First-principles data

C14H12BF2NO2 in Cc by r2SCAN+rVV10 → mean Bader charge (C) 0.17 e, mean Bader charge (H) 0.08 e, mean Bader charge (B) 2.45 e, mean Bader charge (O) -1.27 e, mean Bader charge (N) -1.53 e, mean Bader charge (F) -0.86 e
K2NpI2Cl4 in I4/mmm by r2SCAN+U → mean Bader basin volume (K) 25.8 Å³, mean Bader basin volume (Np) 18.9 Å³, mean Bader basin volume (I) 52.6 Å³, mean Bader basin volume (Cl) 36.6 Å³
Ba2MnNpS5 in Cmc21 by HSE06 hybrid DFT → theoretical least direct gap 2.22 eV
Cd2Zn4STe5 in P1, neutral cadmium vacancy (next to 1 S and 3 Te), 24-atom cell by r2SCAN meta-GGA → theoretical widest gap near the Fermi level 1.522 eV, theoretical gap between filled and empty levels 0.000 eV
PdCu2Bi in P3 by r2SCAN+rVV10 → volume 16.9 Å³ per atom
Cs3RbK2Cl6 in C2/m by r2SCAN+rVV10 → electron effective mass 0.44 electron masses
LaMnGe3 in Cmmm by r2SCAN meta-GGA → nearest neighbours (Mn–Ge) 2.43 Å, nearest neighbours (La–Ge) 3.27 Å
ordered CaSi0.5Ge0.5O3 in Pmc21 by DFT-LDA → hole mass (harmonic mean over directions) 5.811 m_e
ordered AgGa0.5Al0.5Te2 in I-4 by r2SCAN+rVV10 → electrons per atom (filled shells, Te 5s) 1.7, band centre from the valence band top (filled shells, Te 5s) -11.39 eV, electrons per atom (filled shells, Te 5p) 4.5, band centre from the valence band top (filled shells, Te 5p) -2.74 eV
Ca2FeRh2 in Immm by r2SCAN meta-GGA → resistivity times mean free path along worst axis 30.0 ×10⁻¹⁶ Ω m²
CuAsTe in Pnma, (201) slab by r2SCAN meta-GGA → surface energy 0.43 J/m²
HgGeSb2 in R-3m, on the lattice of InGeSb2 by DFT-LDA → density of states within about 0.2 eV of the Fermi level 0.507 states/eV per atom, mean Fermi velocity 10.05 10⁵ m/s